Simulation summary

formula; space group; case; functional; remark; min. stable charge state [e]
zinc-blende GaP; F-43m; O on P's site next to Si on Ga's site; HSE06; "O_P–Si_Ga(-2) has rearranged away from the named sites; shallow levels aren't counted"; -2
beta-Si3N4; P63/m; Hf on Si's site next to P on Si's site; HSE06; "some electrons of Hf_Si–P_Si(-5) may be the host's own; Hf_Si–P_Si(-5) may not be converged; shallow levels aren't counted"; -5